First-principles data

Ag2TeO4 in C2/m by r²SCAN => permittivity at 633 nm (ε1) 5.9, permittivity at 633 nm (ε2) 2.1